Calculated properties

GGA-PBEsol run on Cs2SrSn2S4 (C2/m) finished: cell volume (Z = 2) = 559.9 Å³
r²SCAN run on BaAg2Tl (P6_3/mmc) finished: cell volume (Z = 2) = 234.5 Å³
r²SCAN+rVV10 run on VIr8 (I4/mmm) finished: cell volume = 250.9 Å³, number of atoms in the cell = 18
r²SCAN-L run on ordered Sn0.25Ge0.125Si0.625 (P3m1) finished: cell volume = 191.1 Å³, number of atoms in the cell = 8, volume per atom = 23.88 Å³
GGA-PBEsol run on LiSnBi (F-43m) finished: cell volume = 369.8 Å³, number of atoms in the cell = 12
GGA-PBEsol run on GaBAsSb (R3m) finished: cell volume (hexagonal axes) = 244.3 Å³, number of formula units Z = 3
r²SCAN+U+rVV10 run on CsCaMn2Br8 (P-3) finished: cell volume (12 atoms) = 393.6 Å³
r²SCAN+rVV10 run on CaCd3Cl8 (R-3m) finished: cell volume (hexagonal axes) = 912.2 Å³, number of atoms in the cell = 36
PET-OMat-S (machine-learned potential) run on KRuS3 (R-3m) finished: cell volume (hexagonal axes, Z = 6) = 716.6 Å³
r²SCAN run on BaZnTe2O7 (Ama2) finished: cell volume (Z = 4) = 627.4 Å³
r²SCAN run on BaMg2Ga2N4 (P4/m) finished: cell volume = 240.5 Å³, number of formula units Z = 2
GGA-PBEsol run on Re3Si4 (I4/mmm) finished: cell volume = 181.5 Å³, number of atoms in the cell = 14
r²SCAN run on Zr2V3Al (P6_3/mmc) finished: cell volume = 209.6 Å³, number of atoms in the cell = 12, volume per atom = 17.47 Å³
GGA-PBE run on AgLaO2 (P6_3/mmc) finished: cell volume (Z = 2) = 157.8 Å³
DFT-LDA run on Fe5Si3 (Cmmm) finished: cell volume = 160.8 Å³, number of formula units Z = 2
GGA-PBEsol run on MoSnO4 (P2_13) finished: cell volume (Z = 4) = 384.9 Å³
PET-OMAD-S (machine-learned potential) run on PdCuAu6 (I4/mmm) finished: cell volume = 255.5 Å³, number of atoms in the cell = 16
GGA-PBE run on Ti2CIn (P63/mmc) finished: cell volume (Z = 2) = 121.3 Å³
SevenNet-l3i5 (machine-learned potential) run on Sn2Ge3Si3 (P3m1) finished: cell volume = 200.7 Å³, number of atoms in the cell = 8
r²SCAN run on Cr2GeB (P6_3/mmc) finished: cell volume (Z = 2) = 92.96 Å³
PET-MAD-S 1.6 (machine-learned potential) run on ordered Ga0.6Al0.4P0.2As0.8 (R3m) finished: cell volume (hexagonal axes, 30 atoms) = 669.9 Å³
r²SCAN+rVV10 run on Nb4MoTe4 (I4/m) finished: cell volume (Z = 2) = 420.7 Å³
r²SCAN run on K2NaPO4 (Pnma) finished: cell volume = 482.9 Å³, number of atoms in the cell = 32
r²SCAN run on LiBa2TcN4 (P2_1/m) finished: cell volume (16 atoms) = 273.6 Å³, volume per atom = 17.10 Å³
r²SCAN run on PdCu2Au4 (P4/mmm) finished: cell volume (7 atoms) = 114.8 Å³
r²SCAN run on Ag2Cu2TiTe4 (I-42m) finished: cell volume = 479.1 Å³, number of formula units Z = 2, volume per atom = 26.62 Å³
r²SCAN run on SrCu2Cd (R-3m) finished: cell volume (hexagonal axes) = 272.8 Å³, number of atoms in the cell = 12
GGA-PBEsol run on W2SnP (P4mm) finished: cell volume = 65.13 Å³, number of atoms in the cell = 4
TPSS run on BAlP2 (R3m) finished: cell volume (hexagonal axes) = 193.7 Å³, number of formula units Z = 3
GGA-PBEsol run on InGaP2 (Pmn21) finished: cell volume (8 atoms) = 180.8 Å³
HSE run on Ag2HgSiSeS3 (Pmn21) finished: cell volume (Z = 2) = 374.6 Å³, volume per atom = 23.41 Å³
r²SCAN run on Y3Ru2Sn (P4/mmm) finished: cell volume (6 atoms) = 131.1 Å³, volume per atom = 21.85 Å³